With r²SCAN, we obtain for YAu2Zn2Ga [P-3m1] a L* (CIELAB colour) of 88, a color coordinate a* of -4, a CIE 1976 b* coordinate of 5 and a C* of 6.

With HSE06, we obtain for ordered Si<sub>0.875</sub>Ge<sub>0.125</sub> [I-42m, tetragonal] a volume per atom of 20 Å³/atom.

With r²SCAN, we obtain for Zr<sub>3</sub>NiPt<sub>2</sub>Zn<sub>3</sub> [P-62m, hexagonal] (remark: metallic, and in good metals electrons carry most of the heat) a bulk modulus divided by modulus of rigidity of 3.41, a speed of longitudinal sound waves of 4.60 km/s, a transverse speed of sound of 2.11 km/s, an average elastic wave velocity v<sub>m</sub> of 2.38 km/s, a θ<sub>Debye</sub> of 277 K and a κ<sub>ph</sub>,min of 0.75 W/(m K).

With LDA+SOC, we obtain for L12 Ni<sub>3</sub>Mn (same cell size and shape as Ni<sub>3</sub>Pd) a N(E) within ~0.2 eV of E<sub>F</sub> of 1.333 states/eV per atom, a largest atomic spin magnetic moment of 3.070 μB and a magnitude of the largest atomic orbital magnetic moment of 0.022 μB. As measured, unstrained Ni3Mn (Pm-3m) has an ordered moment of 3.18 μB (for Mn, ordered alloy, average Mn moment).

Calculations on InSiSe<sub>3</sub> [P-31m, trigonal] with AFQMC on cohesion (with the RPA's size correction) yield an AFQMC cohesive energy of 3.643 eV atom⁻¹ and a relative correlation contribution to the cohesive energy of 46 %.

With r²SCAN, we obtain for melt-quenched amorphous Ge<sub>0.32</sub>Se<sub>0.3</sub>S<sub>0.28</sub>Te<sub>0.1</sub> (remark: a learned potential made the glass) a static relative permittivity of 8.756.

Calculations on TaNb<sub>4</sub>In [C2/m, monoclinic] with r²SCAN yield a calculated energy gap of 0.0 eV.

Calculations on ordered ZnTe<sub>0.5</sub>Se<sub>0.5</sub> [P3m1, trigonal] with r2SCAN+rVV10 shifted to the HSE06 gap yield a n(E ⊥ c) at 589 nm of 2.76 and an index of refraction for c-polarized light (589 nm) of 2.93.

With r²SCAN, we obtain for Hf2ON2 [P1] a dE_g/dP of -5.6 meV/GPa, a calculated dE_g/d ln V of 1.27 eV, a calculated slope of the minimum direct gap vs. ln(V/V<sub>0</sub>) of 0.84 eV and a B of 226 GPa.

With r2SCAN+rVV10, we obtain for Mg<sub>2</sub>Ga<sub>2</sub>Se<sub>5</sub> [P-3m1, trigonal] (600 K) an a-axis lattice thermal conductivity of 3.5 W/(m K) and a b-direction phonon thermal conductivity k<sub>ph</sub> of 3.5 W/(m K).

Calculations on Bi(SeO<sub>3</sub>)Br [P2<sub>1</sub>2<sub>1</sub>2<sub>1</sub>, orthorhombic] with r²SCAN yield an electron occupation of the 4p subshell per bromine atom of 5.4, a centre of gravity of the occupied Br 4p states with respect to the top of the valence band of -1.21 eV, an electron occupation of the 2p subshell per oxygen atom of 4.9 and a centre of gravity of the occupied O 2p states with respect to the top of the valence band of -2.64 eV.

Calculations on an indium-on-sulfur antisite defect (In<sub>S</sub>) in Sc<sub>3</sub>InS<sub>6</sub> [R3, rhombohedral] (Wyck. 9b, frac. coords. 0.01 0.31 0.1) with HSE06 (remark: further charges may be stable) yield a transition level ε(3+/2+) measured from the VBM of 1.62 eV, a transition level ε(3+/2+) measured down from the CBM of 0.78 eV, a transition level ε(2+/+) measured from the VBM of 1.64 eV, a transition level ε(2+/+) measured down from the CBM of 0.76 eV, a transition level ε(+/0) measured from the VBM of 2.38 eV and a transition level ε(+/0) measured down from the CBM of 0.03 eV.

With PET-OMat-S (machine-learned potential), we obtain for ordered Hf<sub>0.75</sub>Zr<sub>0.25</sub> [P-6m2, hexagonal] a lowest ω<sub>opt</sub>(Γ) (< 0 if imaginary) of 54.63 cm^-1.

With r2SCAN+rVV10, we obtain for ordered TaSe<sub>1.5</sub>S<sub>0.5</sub> [P-6m2, hexagonal] an E<sub>form</sub> of -1.0 eV atom⁻¹.

Calculations on InAl3N2Sb2 [R3m] with PBEsol (remark: without LO-TO splitting) yield a highest phonon wavenumber at q = 0 (without LO–TO splitting) of 694 cm^-1.

Calculations on RbYMnWO<sub>6</sub> [P2<sub>1</sub>, monoclinic] with r2SCAN+U yield a valence-band separation E<sub>v1</sub> − E<sub>v2</sub> within the VBM spin channel of 0.00 eV.